Eu2CdAs2 in Cmc2_1
functional: r²SCAN+rVV10
elastic constant (C44): 22.9 GPa
elastic constant (C55): 39.7 GPa
elastic constant (C66): 43.1 GPa

AgTi4(PO4)6 in P-1
functional: r²SCAN
elastic constant (C45): -10.8 GPa
elastic constant (C46): -0.4 GPa
elastic constant (C56): 11.5 GPa